{"formula": "MgPtSn2", "sg": "Fm-3m, #225", "xc": "r2SCAN meta-GGA", "magnetic moment [μB per formula unit]": 0.00}
{"formula": "Pd8P", "sg": "Pnma, #62", "xc": "r2SCAN meta-GGA", "magnetic moment [μB per formula unit]": 0.00}
{"formula": "NiAu31Tl15PbSb2As2P28", "sg": "Pm", "xc": "DFT-LDA", "magnetic moment [μB per formula unit]": 0.00}
{"formula": "LiIr2Ga", "sg": "Fm-3m, #225", "xc": "DFT (PBE)", "magnetic moment [μB per formula unit]": 0.00}
{"formula": "V2GaC", "sg": "R-3m, #166", "xc": "r2SCAN meta-GGA", "magnetic moment [μB per formula unit]": 0.00}
{"formula": "Ta2Mn2Ir3Rh", "sg": "Fmmm, #69", "xc": "DFT (PBEsol)", "remark": "doubtful: it relaxed to a cell whose proportions differ from the given one's by over 8%; another spin order may be lower", "magnetic moment [μB per formula unit]": 3.80}
{"formula": "Mn6Co5Ge", "sg": "Imm2, #44", "xc": "r2SCAN meta-GGA", "magnetic moment [μB per formula unit]": 19.00}
{"formula": "Ta2MnFe7Cd2", "sg": "Pm, #6", "xc": "HSE06 hybrid DFT", "remark": "another spin order may be lower", "magnetic moment [μB per formula unit]": 18.70}
{"formula": "Chevrel-phase SmMo6Se8", "xc": "r2SCAN meta-GGA", "remark": "4f moments left out", "magnetic moment [μB per formula unit]": 0.00}